WSeS on PtSTe by r²SCAN+rVV10 -> binding energy per unit area 16.15 meV Å⁻², interlayer separation 3.588 Å, dipole-induced potential step at the interface 0.115 eV
SiH on HfS2 by r²SCAN+rVV10 -> binding energy per unit area 8.68 meV Å⁻², interlayer separation 2.68 Å, dipole-induced potential step at the interface -0.0200 eV
monolayer PtTeS stacked on monolayer MoSSe by r²SCAN+rVV10 -> binding energy per unit area 16.8 meV Å⁻², interlayer separation 3.33 Å
monolayer MgAl₂S₄ stacked on monolayer PdSe₂ by r²SCAN+rVV10 -> binding energy per unit area 12.5 meV Å⁻², interlayer separation 3.37 Å, dipole-induced potential step at the interface -0.119 eV
GeS on HfS2 by r²SCAN+rVV10 -> binding energy per unit area 16.2 meV Å⁻², interlayer separation 3.21 Å, dipole-induced potential step at the interface -0.154 eV
WSe2 on BiTeI by r²SCAN+rVV10 -> binding energy per unit area 13.4 meV Å⁻², interlayer separation 3.63 Å, dipole-induced potential step at the interface -0.0139 eV
monolayer Bi₂Se₃ stacked on monolayer phosphorene by r²SCAN+rVV10 (remark: unreliable, as it has next to no gap) -> binding energy per unit area 16.48 meV Å⁻², interlayer separation 3.376 Å, dipole-induced potential step at the interface 0.024 eV